DFT results

r2SCAN meta-GGA run on CsAg2TaTe4 (space group P2) finished: net moment per formula unit = 0.00 μB
optB88-vdW run on zircon-type ytterbium phosphate finished: net moment per formula unit = 1.00 μB
r2SCAN meta-GGA run on Ni₂FeMo₃N (space group Fd-3m) finished: net moment per formula unit = 4.5 μB
r2SCAN+rVV10 run on Li2SiAs2 (space group P212121) finished: net moment per formula unit = 0.00 μB
TASK run on CoSiO₃ (cobalt metasilicate) (space group Pmma) (remark: another spin order may be lower) finished: net moment per formula unit = 3.00 μB
r2SCAN meta-GGA run on GaCu₂Sc₃ (space group P-3m1) finished: net moment per formula unit = 0.00 μB
TASK run on MoZr₂S₆ (space group C2/m) (remark: another spin order may be lower) finished: net moment per formula unit = 2.00 μB
r2SCAN meta-GGA run on AuReNb₂ (space group P4/nmm) finished: net moment per formula unit = 0.00 μB
DFT (PBEsol) run on AlCoCuMn (space group F-43m) (remark: another spin order may be lower) finished: net moment per formula unit = 3.99 μB
r2SCAN meta-GGA run on Sn₃Ca₂BaTe₃O₁₈ (space group P312) finished: net moment per formula unit = 0.00 μB
r2SCAN+U+rVV10 run on Rb₂CuCl₄ (rubidium tetrachlorocuprate) (space group Cmce) finished: net moment per formula unit = 1.00 μB
r2SCAN+U run on monoclinic double perovskite CrSr₂SbO₆ (space group C2/m) finished: net moment per formula unit = 0.00 μB
r2SCAN meta-GGA run on Ni₃Lu₄ (space group I-43d) finished: net moment per formula unit = 0.00 μB
r2SCAN meta-GGA run on GaCo₅Y₁₂ (space group Immm) finished: net moment per formula unit = 0.00 μB
r2SCAN+U run on Ti₄Ca₄O₁₁ (space group P1) finished: net moment per formula unit = 0.00 μB
rev-vdW-DF2 run on Pb₂SrAs₂ (space group R-3m) finished: net moment per formula unit = 0.00 μB
r2SCAN meta-GGA run on PdSi₃P₄ (space group P-43m) finished: net moment per formula unit = 0.00 μB
HSE06 hybrid DFT run on HgBiTlF₆ (space group P-6) finished: net moment per formula unit = 0.00 μB
PBEsol+SOC run on M'-type gadolinium tantalate (remark: other calculations of this phase find no net moment) finished: net moment per formula unit = 6.95 μB
TPSSh run on CuMnO2 (space group P-1) finished: net moment per formula unit = 0.00 μB
r2SCAN meta-GGA run on Pd₅Sr₁₅O₂₄ (space group C2) finished: net moment per formula unit = 0.00 μB
rev-vdW-DF2 run on AlAg₂Co₃ (space group C2/m) (remark: another spin order may be lower) finished: net moment per formula unit = 4.44 μB
r2SCAN meta-GGA run on RhCuO₂ (space group P6₃/mmc) finished: net moment per formula unit = 0.00 μB
r2SCAN meta-GGA run on VZrCsF₇ (space group Cmcm) finished: net moment per formula unit = 0.00 μB
r2SCAN meta-GGA run on BeB₂P₃ (space group Imm2) finished: net moment per formula unit = 0.00 μB
r2SCAN+rVV10 run on In₂NaPSe₂ (space group I-4m2) finished: net moment per formula unit = 0.00 μB
r2SCANh run on CaWO4 (space group I41/a) finished: net moment per formula unit = 0.00 μB
DFT (PBE) run on HgMnSe₂ (space group Cm) finished: net moment per formula unit = 0.00 μB
LAK run on TaRuBa₂O₆ (space group P4/mmm) (remark: another spin order may be lower) finished: net moment per formula unit = 1.03 μB
r2SCAN+U run on V₂La₅O₁₂ (space group C2) (remark: the magnetic order is undecided) finished: net moment per formula unit = 1.00 μB
DFT (PBE) run on AlPt₂Y (space group Fm-3m) finished: net moment per formula unit = 0.00 μB
r2SCAN+rVV10 run on CuSb₂ (space group Pnnm) finished: net moment per formula unit = 0.00 μB